First-principles data

- LiRhZn2 in #225: DFT (r2SCAN) conventional cell volume 211.5 Å³, number of formula units Z 4, volume per atom 13.22 Å³
- FeAlSn in #107: DFT (PBEsol) conventional cell volume 91.37 Å³, number of atoms in the cell 6
- Hg3SO4 in #11: r2SCAN+rVV10 conventional cell volume (Z = 2) 296.3 Å³
- SrCa in Pm-3m: DFT (r2SCAN) conventional cell volume 99.34 Å³, number of formula units Z 1